r2SCAN, with PBEsol+U's ε∞ gives Cu2MnS4Si in Pmn2_1, no. 31 a largest coupling of a longitudinal thickness vibration of 0.7 %, a largest longitudinal piezoelectric voltage coefficient of 39.0 mV m/N, a largest harvesting figure e31,f²/ε of 1.0 GPa and a largest coupling of a shear thickness vibration of 1.0 %.